Calculated properties

Bi25 Ga1 O39 (space group P1, #1), Mg_Ga center, in the growth that favours it most by r²SCAN with HSE06 band edges (remark: further charges may be stable) => formation energy with Fermi level at valence band top (charge +1) 1.27 eV, formation energy with Fermi level at valence band top (charge -1) 2.48 eV
La2 P4 Pd3 Rh1 (space group P-4m2, #115) by r²SCAN => mean Bader charge (La) 1.64 e, mean Bader charge (Rh) -0.33 e, mean Bader charge (Pd) -0.34 e, mean Bader charge (P) -0.48 e
La3 Sc3 Se8 Y1 (space group R-3m, #166) by r²SCAN+rVV10 => states at the Fermi level per eV per atom of its element (La 5d) 0.65, states at the Fermi level per eV per atom of its element (La 4f) 0.17, states at the Fermi level per eV per atom of its element (Y 4d) 0.69, states at the Fermi level per eV per atom of its element (Sc 3d) 0.81, states at the Fermi level per eV per atom of its element (Se 4p) 0.058
Au1 Cd1 Sc2 (space group P4/mmm, #123) by TM => density of states within about 0.4 eV of the Fermi level 0.894 states/eV per atom
Ir4 Mn3 V1 (space group Pmmm, #47) by r²SCAN => volume 13.7 Å³ per atom
Ti3AlO (space group Cmcm) by r²SCAN => bulk modulus 155 GPa
Al1 Ge1 Se1 (space group P-3m1, #164), (0001) slab by r²SCAN+rVV10 => surface energy 0.12 J/m²
Rh1 Y1 (space group Cmcm, #63) by r²SCAN => width of hyperbolic range 0.00 eV, mean interband ε2 from 800 to 2500 nm 42
yttrium monocarbide (YC) (space group R-3m, #166), on the lattice of YB by PET-OMAD-S (machine-learned potential) => lowest optical phonon at the zone centre (negative if imaginary) -678.1 cm⁻¹
Cr1 F2 Mn1 O1 (space group P1, #1) by r²SCAN+U => volume 12.7 Å³ per atom
Ba2 Br1 P7 (space group P21/m, #11), electrons as charge carriers by r²SCAN+SOC => Seebeck coefficient at 900 K (doping 1e+18 per cm³) -693 μV/K, Seebeck coefficient at 900 K (doping 1e+19 per cm³) -495 μV/K, Seebeck coefficient at 900 K (doping 1e+20 per cm³) -300 μV/K, Seebeck coefficient at 900 K (doping 1e+21 per cm³) -125 μV/K
WMoCr2 (space group P4/mmm) by r²SCAN => mean Bader charge (W) -0.30 e, mean Bader charge (Mo) -0.13 e, mean Bader charge (Cr) 0.21 e
Fr2 I6 K1 Y1 (space group Fm-3m, #225) by r²SCAN+rVV10 shifted to the HSE06 gap => onset of direct absorption at 10 per μm 4.65 eV, direct absorption at 589 nm 0.00 per μm, efficiency of an ideal solar cell 0.5 μm thick by direct absorption 0.0 %
Hf1 In2 Ti5 (space group I4/mmm, #139) by r²SCAN => states at Fermi level with spin-orbit coupling 0.73 per eV per atom
Co1 Mg2 Nb2 O8 (space group C2/c, #15) by Boltzmann equation in the hybrid HSE06 (remark: without scattering by spins) => ratio of the best direction's lattice thermal conductivity to the worst's at 300 K by the Boltzmann equation in HSE06 1.46, lattice thermal conductivity in its worst direction at 300 K by the Boltzmann equation in HSE06 3.94 W/(m K), mean lattice thermal conductivity at 300 K by the Boltzmann equation in HSE06 4.66 W/(m K), mean lattice thermal conductivity in HSE06 at 300 K in grains of 50 nm 3.1 W/(m K)
Al3 Mn2 (space group P4132, #213) by r²SCAN => rms displacement along one axis at 0 K (Mn) 0.042 Å, rms displacement along one axis at 0 K (Al) 0.052 Å
Ir1 Ni1 Pt1 (space group P4mm, #99) by r²SCAN => plasma frequency 3.99 eV, rms Fermi velocity 3.38 ×10⁵ m/s, resistivity times mean free path 11.9 ×10⁻¹⁶ Ω m², lowest plasma frequency 2.19 eV, highest plasma frequency 4.64 eV, resistivity times mean free path along best axis 8.96 ×10⁻¹⁶ Ω m²
Br1 Cu1 Se3 (space group Pmna, #53) by LAK => formation energy -0.21 eV per atom
SrYGa3 (space group Cmcm) by r²SCAN => permittivity at 633 nm (ε1) -0.03, permittivity at 633 nm (ε2) 16
Cl2 F2 K1 Ti1 (space group P4/mmm, #123) by PBEsol+U => density of states within about 0.2 eV of the Fermi level 0.415 states/eV per atom, spin polarisation near the Fermi level 99.91 %, largest spin moment on one atom 0.918 μB
LaSb5O9 (space group Cm) by HSE06 => calculated least direct gap 3.53 eV
Ga1 Mg6 O8 (space group Fm-3m, #225) by r²SCAN => largest atomic moment 0.16 μB, magnetisation 0.08 T, size of the spin polarisation at Fermi level 100 %
Nb1 Sn1 Zn6 (space group P4/mmm, #123) by MACE-MPA-0 (machine-learned potential) (remark: without LO-TO splitting) => highest zone-center phonon 197 cm⁻¹
Cs3GaGe2O7 (space group C2/c) by r²SCAN => electrons per atom (filled shells, Cs 5p) 5.9, band centre from the valence band top (filled shells, Cs 5p) -6.58 eV, electrons per atom (filled shells, Ga 4s) 0.5, band centre from the valence band top (filled shells, Ga 4s) -5.82 eV, electrons per atom (filled shells, Ga 4p) 0.8, band centre from the valence band top (filled shells, Ga 4p) -3.64 eV
Ir1 Rh1 Sc1 Ti1 (space group F-43m, #216) by r²SCAN => interband ε2 (0.5 eV) 83, interband ε2 (0.75 eV) 41, interband ε2 (1 eV) 26, interband ε2 (1.25 eV) 22, interband ε2 (1.5 eV) 20, interband ε2 (2 eV) 14
O8 Ru2 Sr1 (space group R-3, #148) by r²SCAN => mean on site force constant (Sr) 74 N/m, mean on site force constant (Ru) 908 N/m, mean on site force constant (O) 232 N/m
Br6 Cs1 V1 (space group C2/m, #12) by HSE06 (remark: without LO-TO splitting) => highest zone-center phonon 251 cm⁻¹
Ba2NdSbO6 (space group R-3), self-trapped hole by r²SCAN => trapping energy 0.48 eV, level above valence band 1.73 eV, distortion energy 1.25 eV
Ag2 Sb2 Sr1 (space group P4/nmm, #129) by r²SCAN+rVV10 (remark: metallic, and in good metals electrons carry most of the heat) => bulk over shear modulus 3.11, longitudinal sound speed 3.53 km/s, transverse sound speed 1.67 km/s, mean sound speed 1.88 km/s, Debye temperature 190 K, minimum lattice thermal conductivity 0.44 W/(m K)
tantalum tetrafluoride (TaF4) (space group I4/mmm, #139), -3% biaxial strain in the (001) plane by r²SCAN+D3(BJ) => lowest optical phonon at the zone centre (negative if imaginary) 115.8 cm⁻¹
Ge1 Rh5 V2 (space group Pbam, #55) by r²SCAN => states at the Fermi level per eV per atom of its element (V 3d) 1.65, states at the Fermi level per eV per atom of its element (Rh 4d) 0.65, states at the Fermi level per eV per atom of its element (Ge 4s) 0.028, states at the Fermi level per eV per atom of its element (Ge 4p) 0.10
MgZr2 (space group R-3m) by r²SCAN => permittivity at 633 nm (ε1) -4.9, permittivity at 633 nm (ε2) 25